First-principles data

| Crystal | Symmetry | System | Theory | Best focus (BF) difference between two pitches on the photomask [nm] | Dense L/S contrast of the mask [%] |
|---|---|---|---|---|---|
| orthorhombic Hf2TiPt3Zn3 | No. 63 | gap: HSE06 | Meep, on PBEsol | 7.6 | 93.9 |